Computed values

* La2Rh4AuGe3 in P-4m2, tetragonal: r2SCAN meta-GGA unscreened plasma energy of the conduction electrons 3.52 eV, lowest bare plasma energy over all polarisations 2.14 eV, energy of the lowest plasmon mode 13.38 eV, plasmonic figure of merit −ε′/ε″ at 633 nm 0.01, total solar absorptance of an opaque surface 43 %, light transmittance τ_v of a 10 nm layer 26 %
* CaNi2RuO6 in R3, rhombohedral: r2SCAN+U linear pressure coefficient of E_g 6.3 meV/GPa, calculated dE_g/d ln V -0.95 eV, calculated volume deformation potential of the minimum direct band gap -1.44 eV, slope of ln(magnetic moment) vs. ln(volume) 0.45, hydrostatic bulk modulus 150 GPa
* Sc2AgHg in Fm-3m, cubic: r2SCAN+rVV10 heat of formation -0.41 eV atom⁻¹
* Ba2SrPt in Cmmm, orthorhombic: r2SCAN+rVV10 E_hull 47 meV atom⁻¹, cohesive energy 3.62 eV atom⁻¹, volumetric mass density 4.77 g/cm3, ΔH_f (incl. SOC) -0.458 eV atom⁻¹
* Sc2Pd9Bi in P4/mmm, tetragonal: r2SCAN meta-GGA optical reflectivity R at 450 nm 65 %, optical reflectivity R at 550 nm 58 %, optical reflectivity R at 633 nm 55 %, optical reflectivity R at 650 nm 55 %
* NaLiBaGeS4 in I-4, tetragonal: r2SCAN meta-GGA principal EFG component V_zz at the Na site 1.69 ×10²¹ V/m², sodium electric field gradient (EFG) asymmetry parameter 0.00, size of the Na NMR quadrupolar coupling C_Q 4.26 MHz, max. NQR freq. (Na) 2.13 MHz, principal EFG component V_zz at the Li site 0.175 ×10²¹ V/m², lithium electric field gradient (EFG) asymmetry parameter 0.00
* LaRuSi in P4/nmm, tetragonal: r2SCAN meta-GGA D(E_F) 0.73 per eV per atom
* C8H13NO3S in P21, monoclinic: r2SCAN+rVV10 shifted to the HSE06 gap static index of refraction (electronic only) 1.64, optical permittivity ε_opt 2.69, RI at 589 nm 1.66, long-wavelength birefringence 0.059, Δn at 589 nm 0.070, reciprocal dispersive power 43